Calculated properties

Ba5Al5Bi (space group P-6m2) by DFT-r2SCAN → barycentre of the filled part of the Bi 6p band referenced to the Fermi energy -2.11 eV
Bi2La6SbSe3 (space group C2/m) by r2SCAN+rVV10 → barycentre of the filled part of the Se 4p band referenced to the Fermi energy -4.32 eV
LaNiRhAsP (space group P4/nmm) by DFT-r2SCAN → barycentre of the filled part of the P 3p band referenced to the Fermi energy -4.52 eV
Y2Co2SnGeC (space group Cm) by DFT-r2SCAN → barycentre of the filled part of the C 2p band referenced to the Fermi energy -4.22 eV
potassium lithium cerium selenide K4LiCe3Se8 (space group R-3m) by r2SCAN+rVV10 → barycentre of the filled part of the Se 4p band referenced to the Fermi energy -1.97 eV
SbTeSe3 (space group P21/m) by r2SCAN+rVV10 → barycentre of the filled part of the Te 5p band referenced to the Fermi energy -3.63 eV, number of electrons in occupied 4p states per Se atom 4.4, barycentre of the filled part of the Se 4p band referenced to the Fermi energy -3.03 eV